DFT results

Li3SmSb2 [P-3m1], Mg on Sm's site, in the growth that favours it most by r2SCAN with HSE06 band edges -> defect formation energy ΔH_D,q (q = 0, E_F = E_V) 0.66 eV, defect formation energy ΔH_D,q (q = -1, E_F = E_V) 0.67 eV
tetragonal MgHgCd₂Se₄ [I-42m, No. 121], F substitutional on Se, in the growth that favours it most by r2SCAN+rVV10 with HSE06 band edges -> defect formation energy ΔH_D,q (q = +1, E_F = E_V) 0.87 eV, defect formation energy ΔH_D,q (q = -1, E_F = E_V) 3.61 eV